{"formula": "GaTa5Ge2", "sg": "I4/mcm", "xc": "r2SCAN meta-GGA", "bare conduction-electron plasma energy E_p [eV]": 2.51, "unscreened plasma energy (minimum over polarisation directions) [eV]": 2.46, "lowest plasmon excitation energy [eV]": 20.39, "total solar absorptance of an opaque surface [%]": 45, "T_vis of a 10 nm film [%]": 24, "width of the hyperbolic region [eV]": 0.00}
{"formula": "ZnPd9Sc2", "sg": "P4/mmm", "xc": "r2SCAN meta-GGA", "bare conduction-electron plasma energy E_p [eV]": 4.06, "unscreened plasma energy (minimum over polarisation directions) [eV]": 2.96, "lowest plasmon excitation energy [eV]": 9.09, "total solar absorptance of an opaque surface [%]": 42, "T_vis of a 10 nm film [%]": 13, "width of the hyperbolic region [eV]": 0.00}